Calculated properties

## InAgO (Pma2)
rev-vdW-DF2 results
unit cell volume (Z = 4): 229.3 Å³

## Sc5CoGa2 (Pbam)
DFT (r2SCAN) results
cell volume: 311.7 Å³
number of atoms in the cell: 16

## CaBa₃Sb₂O (P4/mmm)
MACE-MPA-0 (machine-learned potential) results
unit cell volume: 296.9 Å³
number of formula units Z: 1

## Mg₂SiO₄ (Fd3̄m)
rigid-ion Morse (force field) results
unit cell volume (56 atoms): 542.0 Å³
volume per atom: 9.679 Å³

## V₅Mg₈O₁₆ (P1̄)
DFT (r2SCAN) results
unit cell volume: 292.9 Å³
number of formula units Z: 1

## K₂GeSi₆O₁₅ (P1̄)
DFT (r2SCAN) results
unit cell volume: 308.2 Å³
number of atoms in the cell: 24

## LaCa₂Na₅N₂ (P3̄m1)
vdW-DF-cx results
unit cell volume: 291.3 Å³
number of atoms in the cell: 10

## HfKRbCl₆ (I4̄)
DFT (r2SCAN) results
conventional cell volume (Z = 2): 521.9 Å³